Compound	Symmetry	Functional	Remark	Result
chalcopyrite CuGaSe2	I-42d	SevenNet-l3i5 (machine-learned potential)	-	volume of the conventional unit cell 361.5 Å³; number of formula units Z 4
tetragonal copper (Cu)	I4/mmm	EAM (force field)	doubtful: it relaxed to a cell whose proportions differ from the given one's by over 8%	unit cell volume 24.83 Å³; number of atoms in the cell 2